Computed values

Within HSE, the Y–Y complex (YSn–YSn) in alpha-SnO [P4/nmm] (remark: shallow levels aren't counted) is found to have a highest stable charge state of 2 e and a lowest stable net charge of 0 e.
orthorhombic K₂CaZnAs₂ [Ibam] was studied in r2SCAN+rVV10, where its K 3p electron count per atom (filled states) equals 6.0, its occupied K 3p band center relative to the valence band maximum equals -14.53 eV, its Zn 3d electron count per atom (filled states) equals 10, its occupied Zn 3d band center relative to the valence band maximum equals -6.46 eV, its As 4s electron count per atom (filled states) equals 1.8 and its occupied As 4s band center relative to the valence band maximum equals -9.63 eV.
Within HSE, monoclinic ordered Ti₂GaSn₂.₅Ge₀.₅ [Cm] is found to have a calculated band gap of 0.00 eV.
The (112̄0) face of hexagonal LiSrP [P6₃/mmc] (10.9 Å slab) was studied in HSE, where its calculated band gap equals 1.56 eV.